DFT results

BiRhRuO6 (bismuth rhodium ruthenium oxide) (#7) by r2SCAN+rVV10 (remark: the magnetic order is undecided) -> magnetic moment 0.73 μB per formula unit
Pd2Pt2SeS3 (P-4m2) by r2SCAN+rVV10 -> magnetic moment per formula unit 0.00 μB
Sc4V6C9 (P2/m) by r2SCAN -> net moment per formula unit 0.00 μB
La2MgPdO6 (lanthanum magnesium palladium oxide) (#14) by HSE06 -> magnetic moment per formula unit 0.00 μB
Ca8Mg8SiO4(AsO4)7F8 (#5) by r2SCANh (remark: the magnetic order is undecided) -> net moment 1.00 μB/formula unit
Fe6AlGe (iron aluminum germanide) (#166) by r2SCAN -> magnetic moment 14.70 μB per formula unit
CaSnTe2 (I41/amd) by r2SCAN+rVV10 -> total magnetic moment 0.00 μB/formula unit
SrTiNb2N5 (strontium titanium niobium nitride) (#63) by r2SCAN+rVV10 -> net magnetisation per formula unit 0.00 μB